First-principles data

Compound	Symmetry	Method	Result
Sc5Mg	Cm	r2SCAN	net magnetization 0.0 Bohr magnetons per atom
CdSnSbP	I2_12_12_1	r²SCAN+rVV10	bulk modulus B_0 53 GPa